According to HSE06, Rb3U2NpTe6 (C2/m) has a calculated minimum vertical gap between the valence and conduction bands of 1.30 eV.